DFT results

LaMnCoP2 [I-4m2]; r2SCAN meta-GGA; E_hull: 133 meV/atom; E_coh: 4.71 eV per atom; DOS at E_F: 0.54 per eV per atom; band-structure Sommerfeld coefficient γ_band: 6.40 mJ/(mol K²); ρ_calc: 6.16 g/cc
Mg2IrAg [Fm-3m]; r2SCAN meta-GGA; E_hull: 16 meV/atom; E_coh: 3.65 eV per atom; DOS at E_F: 0.33 per eV per atom; band-structure Sommerfeld coefficient γ_band: 3.12 mJ/(mol K²); ρ_calc: 9.04 g/cc; SOC-corrected formation energy: -0.274 eV per atom
InGaPAs [P3m1]; DFT (PBEsol); 298.15 K entropy: 132.08 J/(mol K)
V6CoAu [Pm-3]; r2SCAN meta-GGA; E_hull: 50 meV/atom; E_coh: 4.61 eV per atom; DOS at E_F: 1.12 per eV per atom; band-structure Sommerfeld coefficient γ_band: 21.20 mJ/(mol K²); ρ_calc: 8.71 g/cc; SOC-corrected formation energy: -0.112 eV per atom
Mg3MnO2(BO3)2 [C2/m]; r2SCAN+U; heat capacity C_v at 50 K: 10 J/(mol K); heat capacity C_v at 100 K: 57 J/(mol K); heat capacity C_v at 200 K: 161 J/(mol K); heat capacity C_v at 298 K: 223 J/(mol K); heat capacity C_v at 600 K: 301 J/(mol K); heat capacity C_v at 1000 K: 329 J/(mol K)
Y3Pt2Ge3 [Cmcm]; r2SCAN meta-GGA; E_hull: 0.0 meV/atom; E_coh: 5.59 eV per atom; DOS at E_F: 0.24 per eV per atom; band-structure Sommerfeld coefficient γ_band: 4.48 mJ/(mol K²); ρ_calc: 8.90 g/cc; SOC-corrected formation energy: -1.165 eV per atom
CdPd3O4 [Pm-3n]; r2SCAN meta-GGA; E_hull: 0.0 meV/atom; E_coh: 3.85 eV per atom; DOS at E_F: 0.14 per eV per atom; band-structure Sommerfeld coefficient γ_band: 2.64 mJ/(mol K²); ρ_calc: 8.62 g/cc
FeCrN2 [I-42d]; r2SCAN meta-GGA; E_hull: 71 meV/atom; E_coh: 4.87 eV per atom; DOS at E_F: 0.28 per eV per atom; band-structure Sommerfeld coefficient γ_band: 2.64 mJ/(mol K²); ρ_calc: 5.21 g/cc
Ti6Mn5Co [Immm]; r2SCAN meta-GGA; E_hull: 13 meV/atom; E_coh: 4.25 eV per atom; DOS at E_F: 0.69 per eV per atom; band-structure Sommerfeld coefficient γ_band: 19.6 mJ/(mol K²); ρ_calc: 6.38 g/cc
LaCo2Zn2 [C2/m]; r2SCAN meta-GGA; E_hull: 157 meV/atom; E_coh: 3.35 eV per atom; DOS at E_F: 0.51 per eV per atom; band-structure Sommerfeld coefficient γ_band: 6.00 mJ/(mol K²); ρ_calc: 7.00 g/cc
Mg2RuB6 [Pbam]; r2SCAN meta-GGA; E_hull: 0.0 meV/atom; E_coh: 5.48 eV per atom; DOS at E_F: 0.24 per eV per atom; band-structure Sommerfeld coefficient γ_band: 5.04 mJ/(mol K²); ρ_calc: 4.24 g/cc
Ni4Se [P-42_1c]; PBEsol+DMFT; Sommerfeld coefficient: 9.745 mJ/(mol K²)
La6Cu5Al [Cmmm]; r2SCAN meta-GGA; E_hull: 61 meV/atom; E_coh: 4.04 eV per atom; DOS at E_F: 0.74 per eV per atom; band-structure Sommerfeld coefficient γ_band: 21.0 mJ/(mol K²); ρ_calc: 6.60 g/cc
ScCd2Sn [P4/mmm]; r2SCAN meta-GGA; E_hull: 0.0 meV/atom; E_coh: 2.72 eV per atom; DOS at E_F: 0.31 per eV per atom; band-structure Sommerfeld coefficient γ_band: 2.96 mJ/(mol K²); ρ_calc: 7.42 g/cc; SOC-corrected formation energy: -0.359 eV per atom
Mg2Rh2Zn [P4/mbm]; r2SCAN meta-GGA; E_hull: 27 meV/atom; E_coh: 3.59 eV per atom; DOS at E_F: 0.37 per eV per atom; band-structure Sommerfeld coefficient γ_band: 4.40 mJ/(mol K²); ρ_calc: 6.62 g/cc
zinc aluminum selenide (ZnAl2Se4) [I-4]; r2SCAN, harmonic; upper-to-lower edge frequency ratio of the lowest phonon band gap (r2SCAN, 1 if no gap): 1.44; zero-point vibrational energy (ZPVE) from the r2SCAN meta-GGA: 36.5 meV/atom; DFT (r2SCAN) vibrational entropy at T = 298 K: 225.4 J/(mol K)
La2CoGa [P2_1/m]; r2SCAN meta-GGA; E_hull: 138 meV/atom; E_coh: 4.10 eV per atom; DOS at E_F: 0.89 per eV per atom; band-structure Sommerfeld coefficient γ_band: 8.44 mJ/(mol K²); ρ_calc: 6.64 g/cc
Ca2CoRu3Si4 [P-4m2]; r2SCAN meta-GGA; E_hull: 19 meV/atom; E_coh: 5.35 eV per atom; DOS at E_F: 0.51 per eV per atom; band-structure Sommerfeld coefficient γ_band: 12.1 mJ/(mol K²); ρ_calc: 5.61 g/cc
CsBaP [F-43m], element: Ba; r2SCAN, harmonic, at constant volume; harmonic vibrational heat capacity at 298 K calculated with r2SCAN: 73.2 J/(mol K)
SrCuInSe3 [P2_1/m]; r2SCAN+rVV10; heat capacity C_v at 50 K: 63.0 J/(mol K); heat capacity C_v at 100 K: 114.0 J/(mol K); heat capacity C_v at 200 K: 139.2 J/(mol K); heat capacity C_v at 298 K: 144.6 J/(mol K); heat capacity C_v at 600 K: 148.2 J/(mol K); heat capacity C_v at 1000 K: 149.4 J/(mol K)
Ba3Au2In9 [Immm]; r2SCAN meta-GGA; E_hull: 84 meV/atom; E_coh: 2.99 eV per atom; DOS at E_F: 0.40 per eV per atom; band-structure Sommerfeld coefficient γ_band: 13.2 mJ/(mol K²); ρ_calc: 7.74 g/cc; SOC-corrected formation energy: -0.520 eV per atom
CaY5Ag4 [P4/mmm]; r2SCAN meta-GGA; E_hull: 41 meV/atom; E_coh: 3.64 eV per atom; DOS at E_F: 0.71 per eV per atom; band-structure Sommerfeld coefficient γ_band: 16.7 mJ/(mol K²); ρ_calc: 5.70 g/cc
CrFePt2 [I-4m2]; r2SCAN meta-GGA; E_hull: 82 meV/atom; E_coh: 5.21 eV per atom; DOS at E_F: 0.66 per eV per atom; band-structure Sommerfeld coefficient γ_band: 6.20 mJ/(mol K²); ρ_calc: 14.51 g/cc; SOC-corrected formation energy: -0.315 eV per atom
Ta6MoPt [I4/mmm]; r2SCAN meta-GGA; E_hull: 46 meV/atom; E_coh: 7.65 eV per atom; DOS at E_F: 0.56 per eV per atom; band-structure Sommerfeld coefficient γ_band: 10.56 mJ/(mol K²); ρ_calc: 16.56 g/cc; SOC-corrected formation energy: -0.274 eV per atom
Si0.55B0.45O0.71N0.71 glass; r2SCAN+rVV10 (remark: a learned potential made the glass; the cells have voids); phonon contribution to the entropy at room temperature: 1.29 k_B per atom; zero-point energy: 121 meV/atom
In6Ga [C2/m]; r2SCAN meta-GGA; E_coh: 2.44 eV per atom; DOS at E_F: 0.46 per eV per atom; band-structure Sommerfeld coefficient γ_band: 7.56 mJ/(mol K²); ρ_calc: 7.02 g/cc
HfTiMnRh [P4mm]; PBEsol+DMFT; Sommerfeld coefficient: 2.320 mJ/(mol K²)
Ag3PuCl2F6 [C2/m]; r2SCAN+U; E_hull: 103 meV/atom; DOS at E_F: 0.31 per eV per atom; band-structure Sommerfeld coefficient γ_band: 8.6 mJ/(mol K²); ρ_calc: 5.44 g/cc
Ba2AuN2 [C2/c]; r2SCAN meta-GGA; heat capacity C_v at 50 K: 54.5 J/(mol K); heat capacity C_v at 100 K: 79.5 J/(mol K); heat capacity C_v at 200 K: 101.5 J/(mol K); heat capacity C_v at 298 K: 109.5 J/(mol K); heat capacity C_v at 600 K: 118.5 J/(mol K); heat capacity C_v at 1000 K: 122.0 J/(mol K)
Lu3NiAl3Ge2 [P-62m], on the lattice of Y3NiAl3Ge2; PBEsol+DMFT; Sommerfeld coefficient: 9.342 mJ/(mol K²)
Ta4Ru3Co [I4/mmm]; PBEsol+DMFT; Sommerfeld coefficient: 35.696 mJ/(mol K²)
NbV2Ge6 [C222]; PBEsol+DMFT; Sommerfeld coefficient: 19.710 mJ/(mol K²)